Calculated properties

orthorhombic CsTlK<sub>2</sub>S<sub>2</sub> (Pmn2<sub>1</sub>, No. 31) was studied in optB88-vdW, where its volume of the conventional unit cell (12 atoms) equals 389.9 Å³ and its volume per atom equals 32.49 Å³.